C4Br4S3 (No. 2), under biaxial strain of +1.5% in the (010) plane, other dimensions fixed by rVV10 (remark: doubtful) => average electron effective mass 1.48 m0